YMnRuSi2 in I-4m2
functional: r²SCAN
unit-cell volume (10 atoms): 163.0 Å³

Ca2AgCd in Fm-3m
functional: OFR2
cell volume V (Z = 4): 408.8 Å³